Computed values

r²SCAN run on C40 tantalum disilicide finished: lowest zone-centre optic mode frequency (negative when imaginary) = 110.4 cm-1
GGA-PBEsol run on Al4NP2As [Pmm2], -1% uniaxial strain along [001] finished: lowest zone-centre optic mode frequency (negative when imaginary) = 87.46 cm-1